First-principles data

potassium calcium chloride (K₂CaCl₄) [No. 55] by r²SCAN+rVV10 shifted to the HSE06 gap => onset of direct absorption at 1 per μm 6.71 eV, calculated onset above band gap 0.13 eV, onset of direct absorption at 10 per μm 7.57 eV, direct absorption at 589 nm 0.00 per μm, efficiency of an ideal solar cell 0.5 μm thick by direct absorption 0.0 %
AlNb4Te4Se4 [F-43m], (311) surface, ending in TeSe (out of TeSe2) over Al, from the bulk band edges by HSE06 => surface electron affinity 4.6 eV